Calculated properties

- LaMn2GeSi in I4mm, no. 107, antiferromagnetic order between adjacent (100) planes: mBEEF (remark: doubtful: it includes the strain energy of another functional's geometry) total energy relative to the ferromagnetically initialized calculation -305.9 meV per Mn atom